Computed values

CsLuZnTe3 (Cmcm); perturbation theory (r²SCAN); electronic permittivity, as AMSET was given it: 6.1
Sn2GeTe3 (Cmc21), temperature: 600, bands: hse06, carriers: holes, doping: 19; perturbation theory (r²SCAN); electronic permittivity, as AMSET was given it: 20.2